InGaSe2 (P4/mmm)
functional: MACE-MPA-0 (machine-learned potential)
volume of the unit cell: 96.21 Å³
number of formula units Z: 1

NiRhAl$_2$ intermetallic (#123)
functional: BLYP
volume of the conventional unit cell: 53.29 Å³
number of atoms in the cell: 4

BaAg$_2$As$_4$ (barium silver arsenide) (#70)
functional: r2SCAN
unit cell volume (Z = 8): 1424 Å³
volume per atom: 25.42 Å³

Y$_4$Mg$_3$Ni intermetallic (#123)
functional: r2SCAN
cell volume V (8 atoms): 203.0 Å³

Ta$_2$WOs intermetallic (#225)
functional: r2SCAN
unit cell volume (16 atoms): 261.0 Å³

NaCa$_2$ScCl$_8$ (sodium calcium scandium chloride) (#10)
functional: r²SCAN+rVV10
unit-cell volume (Z = 1): 310.1 Å³

CuPt-ordered InGaSb$_2$
functional: r2SCAN
unit cell volume (hexagonal axes): 384.7 Å³
number of formula units Z: 3
volume per atom: 32.06 Å³

RbLuHfO4 (P2/c)
functional: HSE06
conventional cell volume: 256.9 Å³
number of atoms in the cell: 14
volume per atom: 18.35 Å³

TiCoNi$_{13}$Zn$_8$GaAl$_6$ (#38)
functional: r2SCAN
cell volume V: 717.0 Å³
number of formula units Z: 2

rutile SnO2 (P42/mnm)
functional: PBEsol
cell volume (Z = 2): 73.06 Å³
volume per atom: 12.18 Å³

Ti$_3$SnO$_8$ (titanium tin oxide) (#65)
functional: r2SCAN
cell volume V (24 atoms): 259.9 Å³

Nb$_8$MoC$_8$ (niobium molybdenum carbide) (#162)
functional: PBEsol
unit cell volume: 196.0 Å³
number of atoms in the cell: 17
volume per atom: 11.53 Å³

H2V2O5 (C2/m)
functional: PET-OMat-S (machine-learned potential)
cell volume V (Z = 2): 182.2 Å³

Sr$_2$SnO$_4$ (strontium tin oxide) (#55)
functional: HSE06
unit cell volume (Z = 2): 206.4 Å³

Fe$_2$CoGe (iron cobalt germanide) (#12)
functional: HSE06
cell volume V (8 atoms): 102.8 Å³

GeSiS$_2$Se$_2$ (#5)
functional: SCAN+rVV10
unit-cell volume (12 atoms): 293.9 Å³
volume per atom: 24.49 Å³